Simulation summary

Compound  Symmetry  Theory  Result
In$_2$AlP$_2$As  I-4m2, tetragonal  GFN1-xTB (tight binding)  conventional cell volume (Z = 2) 297.2 Å³; volume per atom 24.77 Å³
SbInS$_2$  P-6m2, hexagonal  PBE  conventional cell volume (4 atoms) 111.1 Å³
PbSi$_{11}$  P3m1, trigonal  PBE  conventional cell volume (12 atoms) 262.2 Å³
Ca$_5$Sm$_2$Rh  Cmcm, orthorhombic  PBEsol  conventional cell volume (32 atoms) 1154 Å³